First-principles data

HSE06 hybrid DFT predicts that YSe2 (space group P4/nmm) has a calculated band gap of 0.00 eV.

r2SCAN meta-GGA predicts that Cd3BeO4 (space group Pmn21) (at 600 K) has a third- to second-order force ratio F_3/F_2 in percent at classical thermal displacements of 30, a percentage of the inverse lifetime of heat-carrying phonons due to four-phonon collisions of 21 and a 100 × κ_C/(κ_P + κ_C) of 16.

r2SCAN meta-GGA gives PtSc₂Si₂ (space group P4/mbm, tetragonal) a CIELAB lightness L* of 73, a colour parameter a* of 0.00, a CIE 1976 b* coordinate of -2 and a chroma (C*_ab) of 2.

G0W0@r²SCAN gives BBeTa (space group I4₁md, tetragonal) a hot-electron lifetime at 2 eV (G0W0) of 25.8 fs, a G0W0 electron inelastic mean free path at 2 eV of 18.5 nm and a G0W0 electron inelastic mean free path at 5 eV of 2.0 nm.

r²SCAN+rVV10 gives Pd3VTe4 (space group P-43m) a Pd 4d orbital occupancy per atom of 9.3, a centre of gravity of the occupied Pd 4d states with respect to the Fermi energy of -3.24 eV, a V 3d orbital occupancy per atom of 3.9, a centre of gravity of the occupied V 3d states with respect to the Fermi energy of -1.56 eV, a Te 5s orbital occupancy per atom of 1.8 and a centre of gravity of the occupied Te 5s states with respect to the Fermi energy of -11.66 eV.

HSE06 hybrid DFT predicts that a F–N defect pair (F_{C}–Nᵢ) in 4H-CSi (remark: F_C–N_i(+2) can rearrange into a lower defect; F_C–N_i can rearrange into a lower defect; N_i can rearrange into a lower defect) has an E_b for (F_{C}-Nᵢ)²⁺ formed from F_{C}²⁺ + Nᵢ⁰ (positive if bound) of 3.15 eV.

r2SCAN meta-GGA gives Co₃RhTi₄ (space group R-3m, rhombohedral) a ρ × λ (worst axis) of 13.6 ×10⁻¹⁶ Ω m² and a current spin polarization of 20 %.

r2SCAN meta-GGA predicts that Mg14NiBi (space group P-6m2) has a bare intraband plasma frequency ħω_p of 4.32 eV, a minimum unscreened plasma energy over polarizations of 4.23 eV, an energy of the lowest-lying plasmon of 11.53 eV, a −ε_1/ε_2 at 633 nm of 1.1, an opaque-surface solar absorptance α_sol of 20 % and a luminous transmittance of a 10 nm thick film of 16 %.